Simulation summary

La$_{3}$Pt$_{7}$Au$_{2}$ in R-3m, No. 166 by r2SCAN → C$_{11}$ 241 GPa, C$_{12}$ 127 GPa, C$_{13}$ 108 GPa, C$_{33}$ 256 GPa, C$_{44}$ 37.4 GPa, C$_{14}$ 9.0 GPa
Ca$_{2}$Ni$_{6}$SiC in R-3m, No. 166 by N12 (remark: doubtful: it includes the strain energy of another functional's geometry) → formation energy -0.3 eV/atom
SrAl$_{2}$HfO$_{6}$ in R3, No. 146 by PBEsol → theoretical direct band gap 4.710 eV
SnF$_{2}$ (tin difluoride) in C2/m, No. 12 by r²SCAN+rVV10 → electron mass 19° off the [101] direction 0.50 m_0, electron effective mass along [10−1] 0.79 m_0, electron mass parallel to the b-axis 1.1 m_0
La(CN$_{2}$)Cl in P2$_{1}$/m, No. 11 by HSE06 → theoretical smallest direct gap 5.06 eV, theoretical E$_{gap}$ with SO coupling 4.67 eV
Pd$_{2}$CrO$_{6}$ in P-1, No. 2, temp. 300 K by r²SCAN+rVV10 → frequency at which the normalised accumulated lattice thermal conductivity for 100 nm crystallites reaches 50% 120 cm⁻¹, frequency at which the normalised accumulated lattice thermal conductivity for 100 nm crystallites reaches 90% 242 cm⁻¹
TlCu2SnF8 in P-1 by r2SCAN → volume 15 Å^3/atom
Ag$_{4}$B$_{9}$Se$_{9}$ in P-1, No. 2 by r²SCAN shifted to the HSE06 gap → theoretical offset of the absorption onset above the band gap 0.46 eV, lowest photon energy with direct absorption coefficient α$_{dir}$ ≥ 10 μm⁻¹ 3.08 eV, direct contribution to the absorption coefficient at 589 nm 0.64 per μm, photovoltaic efficiency limit of a 0.5 μm film from direct optical transitions 14.5 %